* MgTaNbO6 (P21212): r²SCAN 11 component of the elastic stiffness tensor in Voigt notation 284 GPa, 12 component of the elastic stiffness tensor in Voigt notation 119 GPa, 13 component of the elastic stiffness tensor in Voigt notation 85.3 GPa, 22 component of the elastic stiffness tensor in Voigt notation 239 GPa, 23 component of the elastic stiffness tensor in Voigt notation 111 GPa, 33 component of the elastic stiffness tensor in Voigt notation 227 GPa
* Mg₂Ti₃O₈ (P6₃mc): r²SCAN shifted to the HSE06 gap refractive index extrapolated to infinite wavelength 2.10, high-frequency relative permittivity 4.39, n(589 nm) 2.16, Δn(λ → ∞) 0.229, birefringence value (Δn) at λ = 589 nm 0.256, Abbe no. 24
* K₂SnO₂ (P2₁2₁2₁): r²SCAN 11 component of the elastic stiffness tensor in Voigt notation 52.6 GPa, 12 component of the elastic stiffness tensor in Voigt notation 16.1 GPa, 13 component of the elastic stiffness tensor in Voigt notation 7.7 GPa, 22 component of the elastic stiffness tensor in Voigt notation 55.6 GPa, 23 component of the elastic stiffness tensor in Voigt notation 13.0 GPa, 33 component of the elastic stiffness tensor in Voigt notation 45.1 GPa
* La₂AgZn₃Al₄ (P4̄m2): r²SCAN modulus of rigidity 48.6 GPa, elastic modulus 121 GPa, ν 0.24, density 5.65 g/cm³, modulus of hydrostatic compression 78.8 GPa, A^U 0.33
* WRh₃As₅ (Pnma): r²SCAN+rVV10 density 9.74 g/cm³, formation energy with respect to competing phases 145 meV per atom, energy of cohesion 4.94 eV atom⁻¹, density of states at the Fermi energy 0.39 per eV per atom
* LaAuOS (Cmme), at T = 300 K: r²SCAN intragrain lattice thermal conductivity along a for a grain size of 100 nm 3.6 W/(m K), single-grain lattice thermal conductivity κ_l (b axis, 100 nm grain) 4.6 W/(m K), c-axis lattice thermal conductivity of a single 100 nm grain 0.86 W/(m K)
* YSi3N5 (P212121), Y vacancy: r²SCAN with HSE06 band edges emission FWHM at room temperature for electron capture in charge state -2 0.63 eV
* Y₃AuIn₃Ge₂ (P6̄2m): r²SCAN intensity reflection coefficient at 450 nm 56 %, intensity reflection coefficient at 550 nm 54 %, intensity reflection coefficient at 633 nm 51 %, intensity reflection coefficient at 650 nm 51 %
* FeCr₂TiO₆ (P1): r²SCAN+U and HSE06 wavenumber ν̃ of the most intense IR line 460 cm^-1, infrared intensity I_IR of the strongest IR-active phonon 1028 km/mol, infrared intensity sum 10273 km/mol, ω_LO,max 754 cm^-1
* SrO (P63/mmc): r²SCAN strong optical absorption onset E_onset at 10 μm⁻¹ 4.261 eV, spectral reflectance at 589 nm 10.77 %, n(589 nm) 1.977, absorption index k at 589 nm 0.000, n(193 nm) 1.784, absorption index k at 193 nm 0.936; vs experiment: SrO (rock-salt, Fm-3m): refractive index 1.88 (at 535 nm)
* YMgAl₃ (Cmcm): r²SCAN dip position in the reflection spectrum 630 nm, reflectivity at the dip 58 %
* HfTiAl6 (P4/mmm): r²SCAN imaginary dielectric function ε_2 (interband only) at 3 eV 17, imaginary dielectric function ε_2 (interband only) at 5 eV 13
* InWO₄ (P1̄): GGA-PBEsol compression modulus 175 GPa
* MgCr₂F₁₂ (P1̄): r²SCAN+U+rVV10 and HSE06 wavenumber ν̃ of the most intense IR line 603 cm^-1, infrared intensity I_IR of the strongest IR-active phonon 1079 km/mol, infrared intensity sum 5655 km/mol, ω_LO,max 811 cm^-1
* KCaBe2(BO3)2F (P-31c): r²SCAN unsigned quadrupole coupling constant (QCC) of Ca 2.79 MHz, maximum calcium nuclear quadrupole resonance (NQR) frequency 0.599 MHz, V_zz at the Be nucleus 0.54 ×10²¹ V/m², EFG asymmetry parameter η at the Be site 0.00, unsigned quadrupole coupling constant (QCC) of Be 0.689 MHz, maximum beryllium nuclear quadrupole resonance (NQR) frequency 0.345 MHz
* TiSnSe4 (P2/m): r²SCAN+rVV10 V_zz at the Ti nucleus -1.04 ×10²¹ V/m², EFG asymmetry parameter η at the Ti site 0.08, unsigned quadrupole coupling constant (QCC) of Ti 6.18 MHz, maximum titanium nuclear quadrupole resonance (NQR) frequency 1.32 MHz, V_zz at the Sn nucleus 5.17 ×10²¹ V/m², EFG asymmetry parameter η at the Sn site 0.34
* NiB (I4₁/amd): r²SCAN absorption cross section per particle volume (C_abs/V) for a small sphere immersed in water, 400 to 700 nm 17 μm²/μm³, absorption cross section per particle volume (C_abs/V) for a small sphere immersed in water, 700 to 1350 nm 6.4 μm²/μm³
* AgAl₅ (P3̄m1): PET-OMAD-S (machine-learned potential) volume 16.2 Å³ per atom
* Cu₂ZrTeSeS (C2/m): r²SCAN average electron effective mass 0.89 m_0
* CaLaTe2 (P63/mmc): r²SCAN+rVV10 mean Ca Bader volume 14.5 Å3, mean La Bader volume 27.9 Å3, mean Te Bader volume 44.6 Å3
* NaCa4(BO3)3 (Ama2), electrons: r²SCAN + SOC largest ratio of power factor to scattering time at room temperature 3.1 ×10¹⁰ W/(m K² s), largest ratio of power factor to scattering time at 600 K 8.8 ×10¹⁰ W/(m K² s), largest ratio of power factor to scattering time at 900 K 15 ×10¹⁰ W/(m K² s)
* monoclinic WO₃ (P2₁/c), [010]–[001] shear strain: +3%: HSE computed band gap 2.86 eV; vs experiment: WO3 (P21/c): band gap 2.8 eV (n-type)
* SrAg₂PdF₆ (P2₁/c): r²SCAN V_zz at the Ag nucleus -8.68 ×10²¹ V/m², EFG asymmetry parameter η at the Ag site 0.29, V_zz at the Sr nucleus -5.50 ×10²¹ V/m², EFG asymmetry parameter η at the Sr site 0.42, unsigned quadrupole coupling constant (QCC) of Sr 40.6 MHz, maximum strontium nuclear quadrupole resonance (NQR) frequency 6.67 MHz
* huntite-type YCr₃(BO₃)₄: r²SCAN+U ΔH_f -2.77 eV atom⁻¹
* wurtzite InN (P63mc), +1.5% shear strain between [11-20] and [1-100]: GFN1-xTB (tight binding) strain energy per atom 0.376 meV per atom, shear stress component 0.460 GPa
* tetragonal YOF (P4/nmm), electrons: r²SCAN + SOC largest ratio of power factor to scattering time at room temperature 3.1 ×10¹⁰ W/(m K² s), largest ratio of power factor to scattering time at 600 K 8.5 ×10¹⁰ W/(m K² s), largest ratio of power factor to scattering time at 900 K 15 ×10¹⁰ W/(m K² s)
* wurtzite MgTe (P6₃mc), carriers: holes: full matrix elements in PBEsol, on HSE06's bands hole mobility calculated with full matrix elements 28 cm2/V·s
* CrRuPt2 (P4/mmm): r²SCAN unscreened free-electron (Drude) plasma energy 5.83 eV, lowest principal unscreened plasma frequency 5.67 eV, energy of the lowest plasmon mode 22.57 eV, plasmonic quality factor −ε_1/ε_2 at 633 nm 0.07, solar absorptance of an opaque sample 31 %, daylight transmittance of a 10 nm film 12 %
* Ta₅MnRu₄ (P4/mmm): r²SCAN DOS at the Fermi level 0.77 per eV per atom
* NiPtO₄ (Cmmm), at T = 300 K: r²SCAN+U median mean free path Λ of thermal energy carriers 64 nm, median heat-carrier speed 3.3 km/s, median heat-carrier lifetime 19 ps
* HfNiP (Pnma), neutral Ni vacancy, 24-atom cell: PBEsol+DMFT maximum PM-phase persistent d-shell moment 0.044 Bohr magnetons, largest instantaneous d-shell moment m_inst 0.991 Bohr magnetons
* Cs₃Rb₅Se₄ (Pm): r²SCAN (remark: doubtful) hole eff. mass (directional harmonic avg.) 1.855 m_0